First-principles data

Within r2SCAN+rVV10, Sc4SbTe3 (space group Cmmm) is found to have a heat of formation of -1.3 eV atom⁻¹.
Within r2SCAN+rVV10, C13H11N3O (space group No. 2) is found to have a cell volume per atom of 9 A^3/atom.
Within r²SCAN, BiZnO3 (space group No. 146) is found to have a bulk/shear modulus ratio of 3.81, a longitudinal acoustic velocity of 4.57 km/s, a shear wave velocity of 2.02 km/s, an average acoustic velocity of 2.28 km/s, a Debye temp. of 291 K and a lower limit of lattice thermal conductivity of 0.88 W/m-K.
ordered CuGaTe0.5Se1.5 (space group No. 5) was studied in r2SCAN+rVV10, where its shear modulus G equals 31 GPa and its Young's modulus of elasticity equals 80 GPa.
SrLa5As6 (space group No. 12) was studied in r2SCAN+rVV10, where its Fermi-level DOS projected onto Sr 4d orbitals (per eV per Sr atom) equals 0.21, its Fermi-level DOS projected onto La 5d orbitals (per eV per La atom) equals 0.16, its Fermi-level DOS projected onto La 4f orbitals (per eV per La atom) equals 0.12, its Fermi-level DOS projected onto As 4s orbitals (per eV per As atom) equals 0.002 and its Fermi-level DOS projected onto As 4p orbitals (per eV per As atom) equals 0.84.
Within r2SCAN+rVV10 shifted to the HSE06 gap, TlCeS2 (space group No. 166) is found to have a calculated E_onset − Eg of 0.67 eV, a direct-transition absorption onset at α = 10 × 10⁴ cm⁻¹ of 5.39 eV, a 589 nm absorption coefficient due to k-conserving transitions of 0.00 per μm and a η_max of an ideal 0.5 μm thick solar cell (direct transitions only) of 2.0 %.
F substituting for S (F_S) in IrS2 (iridium disulphide) (space group No. 62) (on the 4c site with fractional coordinates (0.49, 0.25, 0.72)) was studied in r2SCAN with HSE06 band edges, where its (1+/0) thermodynamic transition level above the valence band edge equals 0.79 eV, its (1+/0) thermodynamic transition level below the conduction band edge equals 0.34 eV, its (0/1-) thermodynamic transition level above the valence band edge equals 0.92 eV and its (0/1-) thermodynamic transition level below the conduction band edge equals 0.21 eV.
Within r2SCAN+rVV10, C15H13NO2 (space group No. 2) is found to have an energy above the convex hull of 277 meV/atom, an energy of cohesion of 5.09 eV atom⁻¹ and a D_calc of 1.43 g/cm3.
Within r2SCAN+rVV10 with HSE06 band edges, Cu on the Ga site (Cu_Ga) in CuGaTeSe (space group No. 9) is found to have a no. of unpaired electrons for defect charge -1 of 1 and a no. of unpaired electrons for defect charge -2 of 0.00.
Within r²SCAN, ordered YGe0.5Si0.5 (space group No. 38) is found to have an electron occupation of the 3p subshell per silicon atom of 2.9 and an occupied Si 3p band centre relative to EF of -2.87 eV.
TlCuCoCl6 (space group No. 1) was studied in r2SCAN+U+rVV10, where its cell volume per atom equals 24 A^3/atom.
BiI3-type americium(III) iodide (absolute temperature 300 K) was studied in r2SCAN+rVV10, where its κL along a in a single 100 nm grain equals 0.31 W/m-K, its intragranular κ_lat along the b axis (grain size 100 nm) equals 0.31 W/m-K and its lattice thermal conductivity along the c axis within a single 100 nm grain equals 0.20 W/m-K.
MnFeGe (space group No. 62) was studied in PBEsol+DMFT, where its highest long-lived on-site d-electron moment in the paramagnetic (PM) phase equals 2.939 μ_B and its instantaneous d-shell moment (maximum over sites) equals 3.225 μ_B.
BaCa2As2 (space group No. 164) was studied in HSE06, where its optical dielectric constant equals 6.35, its index of refraction equals 2.52, its linear birefringence equals 0.056, its reflectance in the transparent region below the gap equals 0.186 and its clamped-ion polarisability equals 24.9 Å³ per formula unit.
Sm2CoPdO6 (space group No. 14) was studied in r2SCAN+U, where its electron occupation of the 2p subshell per oxygen atom equals 4.9 and its centre of gravity of the occupied O 2p states with respect to the top of the valence band equals -2.99 eV.
Within HSE06, the N–S complex (N_C–S_C) in diamond (carbon) (remark: N_C–S_C(-1) has rearranged away from the named sites) is found to have a binding energy ((N_C–S_C)′ formed from N_C′ + S_C^{×}, energy cost of separating the pair) of 3.15 eV.
Within r2SCAN+U, GaCr2VO6 (space group No. 146) is found to have a dE_g/dP of -5.6 meV/GPa, a calculated bandgap volume deformation potential αV of 1.30 eV, a calculated V(∂Eg^dir/∂V) of 1.36 eV, a slope of ln(magnetic moment) vs. ln(volume) of 0.23 and a hydrostatic bulk modulus of 233 GPa.
Within r²SCAN, Ce2Zn5Sn (space group No. 63) is found to have an energy above the convex hull of 0.0 meV/atom, an energy of cohesion of 2.80 eV atom⁻¹, a D_calc of 7.21 g/cm3 and a formation energy with SOC of -0.472 eV atom⁻¹.
Y2(CN2)3 (yttrium cyanamide) (space group No. 167) was studied in r2SCAN+rVV10, where its cell volume per atom equals 16 A^3/atom.
Within r²SCAN, Ge2CN4 (space group Aea2) is found to have a static εr of 8.
La5Pt2Bi (space group I4/mcm) was studied in r²SCAN, where its electron occupation of the 6s subshell per bismuth atom equals 1.6, its occupied Bi 6s band centre relative to EF equals -11.02 eV, its electron occupation of the 6p subshell per bismuth atom equals 3.7 and its occupied Bi 6p band centre relative to EF equals -2.58 eV.
CrCo2 (space group P63/mmc) was studied in vdW-DF2, where its cell volume per atom equals 11 A^3/atom.
Within r²SCAN, CaRh6SiSb3 (space group No. 187) is found to have a calculated band gap of 0.0 eV.
HoMoB4 (space group No. 55) was studied in r²SCAN, where its electron Fröhlich parameter αe equals 0.085, its polaron binding energy for electrons equals 2.3 meV, its polaronic electron mass equals 0.48 m₀ and its effective longitudinal optical phonon frequency equals 27 meV.